We ran r2SCAN+rVV10 on SrCu2O2(100)/GeSb2Te4(0001) and found that its work of separation is 0.59 J/m², its shortest distance across is 2.49 Å and its interface dipole is -0.44 eV.